DFT results

The (001) surface plane of SnRhS (P2₁/c) was studied in r2SCAN+rVV10, where its vacuum work function equals 4.82 eV.
HfMg₆O₈ (Fm-3m) (at 600 K) was studied in r2SCAN, where its median heat-carrier MFP equals 21 nm, its v_median of heat-carrying phonons equals 4.1 km s⁻¹ and its median lifetime of heat-carrying phonons equals 3.9 ps.
The (110) surface plane of AlMg₂AgTe₄ (I-42m) (Te-terminated, with 2 Mg beneath, from the bulk band edges) was studied in HSE06, where its conduction band minimum below the vacuum level equals 3.38 eV.
Within r2SCAN, Sn₂AlCuO₆ (R3) (at 16 GPa) is found to have a V/N of 10.1 A^3/atom.
W₂InScN₆ (Pm) (-3% biaxial strain in the (100) plane, other dimensions held) was studied in SevenNet-0 (machine-learned potential), where its lowest q = 0 optical phonon frequency ν_opt (minus sign if imaginary) equals 44.00 cm^-1.
Al2S3 (I41/amd) (at 300 K) was studied in r2SCAN, where its 50% quantile of the κ_L-weighted phonon frequency distribution for a 100 nm grain size equals 81 cm^-1 and its 90% quantile of the κ_L-weighted phonon frequency distribution for a 100 nm grain size equals 218 cm^-1.
Within DD-r2SCANH, VBi₂SbO₈ (I-4) (at 10 GPa) is found to have a calculated bandgap of 3.58 eV.
SnWO₄ (stannous tungstate) (C2/c) was studied in HSE06, where its net spin moment equals 0.00 Bohr magnetons per atom.